C8H6N4 [No. 2]
functional: r2SCAN+rVV10
nearest neighbours (C–H): 1.08 Å
nearest neighbours (C–N): 1.15 Å
nearest neighbours (N–N): 1.29 Å

CsRbOs2O8 [C2/m]
functional: r2SCAN+rVV10
nearest neighbours (Os–O): 1.74 Å
nearest neighbours (Rb–O): 2.82 Å
nearest neighbours (Cs–O): 3.04 Å

HfSi2O6 [No. 15]
functional: DFT-r2SCAN
nearest neighbours (Si–O): 1.61 Å
nearest neighbours (Hf–O): 1.96 Å

Sc-Mg-Pd compound ScMgPd6 [No. 123]
functional: DFT-r2SCAN
nearest neighbours (Mg–Pd): 2.79 Å
nearest neighbours (Pd–Pd): 2.79 Å
nearest neighbours (Sc–Pd): 2.79 Å

Y-Ga-Sn compound Y4Ga12Sn [No. 229]
functional: DFT-r2SCAN
nearest neighbours (Ga–Ga): 2.69 Å
nearest neighbours (Ga–Sn): 2.83 Å
nearest neighbours (Y–Ga): 3.10 Å

PrMo6S8 [R-3]
functional: DFT-r2SCAN
nearest neighbours (Mo–S): 2.40 Å
nearest neighbours (Pr–S): 2.81 Å

Pd-Pt-Al compound Pd2Pt6Al [No. 136]
functional: DFT-r2SCAN
nearest neighbours (Pd–Pt): 2.71 Å
nearest neighbours (Pt–Al): 2.72 Å

YZr3Ru4 [R-3m]
functional: DFT-r2SCAN
nearest neighbours (Zr–Ru): 2.77 Å
nearest neighbours (Y–Ru): 2.88 Å

AgNi6S8 [R-3]
functional: DFT-r2SCAN
nearest neighbours (Ni–S): 2.21 Å
nearest neighbours (Ag–S): 2.43 Å

NpPu2F8 [C2/m]
functional: DFT-r2SCAN
nearest neighbours (Np–F): 2.37 Å
nearest neighbours (Pu–F): 2.41 Å

C8H12CuN6O6 [No. 2]
functional: r2SCAN+rVV10
nearest neighbours (O–H): 0.97 Å
nearest neighbours (N–H): 1.02 Å
nearest neighbours (C–H): 1.08 Å
nearest neighbours (C–N): 1.16 Å
nearest neighbours (O–N): 1.26 Å
nearest neighbours (C–O): 1.32 Å

Co-Rh compound Co3Rh [No. 25]
functional: DFT-r2SCAN
nearest neighbours (Co–Co): 2.44 Å
nearest neighbours (Co–Rh): 2.51 Å

KCrF4 (potassium chromium fluoride) [No. 63]
functional: r2SCAN+U
nearest neighbours (Cr–F): 1.88 Å
nearest neighbours (K–F): 2.65 Å

Cu3Co9O16 (copper cobalt oxide) [No. 21]
functional: r2SCAN+U
nearest neighbours (Co–O): 1.89 Å
nearest neighbours (Cu–O): 1.93 Å

SrCuBe2F8 (strontium copper beryllium fluoride) [No. 12]
functional: DFT-r2SCAN
nearest neighbours (Be–F): 1.54 Å
nearest neighbours (Cu–F): 1.85 Å
nearest neighbours (Sr–F): 2.48 Å

Rb2SiOS2 [No. 12]
functional: r2SCAN+rVV10
nearest neighbours (Si–O): 1.71 Å
nearest neighbours (Si–S): 2.07 Å
nearest neighbours (Rb–S): 3.27 Å

C17H11Cl6NO4 [No. 2]
functional: r2SCAN+rVV10
nearest neighbours (C–H): 1.08 Å
nearest neighbours (C–O): 1.20 Å
nearest neighbours (C–C): 1.34 Å
nearest neighbours (C–N): 1.40 Å
nearest neighbours (C–Cl): 1.69 Å

LaNb2O6Cl [No. 62]
functional: DFT-r2SCAN
nearest neighbours (Nb–O): 1.77 Å
nearest neighbours (La–O): 2.32 Å
nearest neighbours (Nb–Cl): 2.86 Å

Y2As4O9 [No. 2]
functional: DFT-r2SCAN
nearest neighbours (As–O): 1.72 Å
nearest neighbours (Y–O): 2.27 Å

Ba2La3S6 (barium lanthanum sulfide) [No. 12]
functional: r2SCAN+rVV10
nearest neighbours (La–S): 2.90 Å
nearest neighbours (Ba–S): 3.16 Å

Pd2Zn [P2/m]
functional: DFT-r2SCAN
nearest neighbours (Pd–Zn): 2.59 Å

Ti8WSb2 [Immm]
functional: DFT-r2SCAN
nearest neighbours (Ti–W): 2.51 Å
nearest neighbours (Ti–Ti): 2.77 Å
nearest neighbours (Ti–Sb): 2.83 Å

C10H14Cl3NO5 [No. 4]
functional: r2SCAN+rVV10
nearest neighbours (H–O): 0.98 Å
nearest neighbours (H–N): 1.01 Å
nearest neighbours (C–H): 1.09 Å
nearest neighbours (C–O): 1.22 Å
nearest neighbours (C–C): 1.34 Å
nearest neighbours (C–Cl): 1.77 Å

CoNi2Rh [I-4m2]
functional: DFT-r2SCAN
nearest neighbours (Co–Ni): 2.53 Å
nearest neighbours (Co–Rh): 2.53 Å
nearest neighbours (Ni–Ni): 2.53 Å

Ag3Ga4 [P-1]
functional: DFT-r2SCAN
nearest neighbours (Ga–Ga): 2.54 Å
nearest neighbours (Ag–Ga): 2.68 Å

Y-Pt-Ga-Sn compound Y2Pt3GaSn4 [No. 115]
functional: DFT-r2SCAN
nearest neighbours (Pt–Sn): 2.56 Å
nearest neighbours (Ga–Sn): 2.70 Å
nearest neighbours (Y–Sn): 3.28 Å

BaCu2BSe4 [No. 121]
functional: DFT-r2SCAN
nearest neighbours (B–Se): 2.06 Å
nearest neighbours (Cu–Se): 2.52 Å
nearest neighbours (Ba–Se): 3.15 Å

Y2RhB10 (yttrium rhodium boride) [No. 55]
functional: DFT-r2SCAN
nearest neighbours (B–B): 1.65 Å
nearest neighbours (Rh–B): 2.19 Å
nearest neighbours (Y–B): 2.86 Å

NbV3(PO4)6 [No. 1]
functional: r2SCAN+U
nearest neighbours (P–O): 1.50 Å
nearest neighbours (V–O): 1.81 Å
nearest neighbours (Nb–O): 1.93 Å

TiTa3B8 (titanium tantalum boride) [No. 191]
functional: DFT-r2SCAN
nearest neighbours (B–B): 1.78 Å
nearest neighbours (Ti–B): 2.38 Å
nearest neighbours (Ta–B): 2.42 Å

Mn6O5F7 [No. 1]
functional: r2SCAN+U
nearest neighbours (Mn–O): 1.82 Å
nearest neighbours (Mn–F): 1.96 Å

NbW6Mo3 [P21/m]
functional: DFT-r2SCAN
nearest neighbours (W–Mo): 2.71 Å
nearest neighbours (W–W): 2.71 Å
nearest neighbours (Nb–W): 2.76 Å